Computed values

Formula; Symmetry; Case; Functional; Result
Y-Ir-Pt-Ga compound Y2IrPtGa4; Amm2, #38; -; r2SCAN; density of states at the Fermi energy including spin-orbit interaction 0.49 per eV per atom
Ge2S3H2; R-3; +1.5% biaxial strain in the (0001) plane, other dimensions held; r²SCAN+D3(BJ); theoretical minimum direct band gap 2.887 eV
Fr6OTe2; P-3m1, #164; -; r²SCAN+rVV10; "main component Vzz of the EFG tensor at Fr 24.5 ×10²¹ V/m²; (Vxx − Vyy)/Vzz at the Fr site 0.98; main component Vzz of the EFG tensor at O 1.28 ×10²¹ V/m²; (Vxx − Vyy)/Vzz at the O site 0.00; magnitude of e²qQ/h at the O site 0.794 MHz; max. NQR freq. (O) 0.238 MHz"
Ag3ScAs2O8; C2/m, #12; -; MS2; me* 0.36 m_e